DFT results

* cubic dicobalt silicate (Fd-3m, no. 227): rSCAN total magnetic moment 6.00 μB/formula unit
* Ti6Mn5Co (Immm): DFT (r2SCAN) total magnetic moment 3.79 μB/formula unit
* cubic BeRh2Hf (Fm-3m, no. 225): DFT (r2SCAN) total magnetic moment 0.00 μB/formula unit
* tetragonal AlCo2Ti (P4/mmm, no. 123): LAK (remark: doubtful; another spin order may be lower) total magnetic moment 1.14 μB/formula unit
* Fe3Ni3Si2 (Pmmm): DFT-PBE (remark: other calculations of this phase find no net moment) total magnetic moment 6.5 μB/formula unit
* orthorhombic zinc monoxide (Pmmn, no. 59): DFT (r2SCAN) total magnetic moment 0.00 μB/formula unit
* tetragonal Bi2NiGd (P4/nmm, no. 129): PBEsol+SOC (remark: another spin order may be lower) total magnetic moment 6.91 μB/formula unit
* GeNCl (Pca21): r2SCAN+D4 total magnetic moment 0.00 μB/formula unit
* VNbO4 (Pmma): DFT (LDA) (remark: another spin order may be lower) total magnetic moment 1.87 μB/formula unit
* tetragonal GaCr2Ta (P4/mmm, no. 123): r2SCAN+SOC (remark: another spin order may be lower) total magnetic moment 3.84 μB/formula unit
* tetragonal TlKS2 (I-42d, no. 122): hybrid DFT (HSE06) total magnetic moment 0.00 μB/formula unit
* orthorhombic Ir2OsCoRe4 (Amm2, no. 38): DFT (r2SCAN) total magnetic moment 0.00 μB/formula unit
* hexagonal Zr2LuTlS6 (P63/mcm, no. 193): r2SCAN+rVV10 total magnetic moment 0.00 μB/formula unit
* chalcopyrite zinc tin diarsenide: r2SCAN+rVV10 total magnetic moment 0.00 μB/formula unit
* orthorhombic Ca3C3Cl2 (Cmcm, no. 63): DFT (r2SCAN) total magnetic moment 0.00 μB/formula unit
* monoclinic KRbTeSe2 (Cm, no. 8): DFT (r2SCAN) total magnetic moment 0.00 μB/formula unit
* Ta2Co21B6 (Fm-3m): DFT (r2SCAN) total magnetic moment 24.85 μB/formula unit
* orthorhombic Al2Mn (Cmmm, no. 65): DFT (r2SCAN) total magnetic moment 0.00 μB/formula unit
* trigonal OsCrCsO6 (P312, no. 149): DFT (r2SCAN) total magnetic moment 0.00 μB/formula unit
* monoclinic Ni6Pt2Fe6CoMn (Cm, no. 8): HISS (remark: another spin order may be lower) total magnetic moment 30.66 μB/formula unit
* Li4FeTe3O12 (P2): DFT (r2SCAN) (remark: another spin order may be lower) total magnetic moment 4.04 μB/formula unit
* tetragonal AlLiSi2As4 (I-4, no. 82): DFT (r2SCAN) total magnetic moment 0.00 μB/formula unit
* rhombohedral Pt7Ni2Ca3 (R-3m, no. 166): DFT (r2SCAN) total magnetic moment 0.00 μB/formula unit
* hexagonal Au2Cu3Ti (P63/mmc, no. 194): DFT (r2SCAN) (remark: the magnetic order is undecided) total magnetic moment 0.73 μB/formula unit
* tetragonal indium(I) fluoride (P4/nmm, no. 129): DFT (r2SCAN) total magnetic moment 0.00 μB/formula unit
* D8m pentamolybdenum trisilicide: BEEF-vdW total magnetic moment 0.00 μB/formula unit
* orthorhombic Mo4TaCo (Cmmm, no. 65): DFT (r2SCAN) (remark: another spin order may be lower) total magnetic moment 2.43 μB/formula unit
* hexagonal Sn3Hf7B8 (P-6m2, no. 187): DFT (r2SCAN) total magnetic moment 0.00 μB/formula unit
* rhombohedral IrMnBr6 (R-3, no. 148): DFT (r2SCAN) total magnetic moment 4.0 μB/formula unit
* orthorhombic SnBa2Br3Cl3 (P212121, no. 19): HSEsol total magnetic moment 0.00 μB/formula unit
* rhombohedral Nb2TaTiC2N2 (R-3m, no. 166): DFT (r2SCAN) total magnetic moment 0.00 μB/formula unit
* cubic Bi4Cu3La3 (I-43d, no. 220): DFT (r2SCAN) total magnetic moment 0.00 μB/formula unit